Calculated properties

| compound | symmetry | method | unit-cell volume (Z = 4) [Å³] |
|---|---|---|---|
| ZrReSe₄ | C2/m | rVV10 | 560.6 |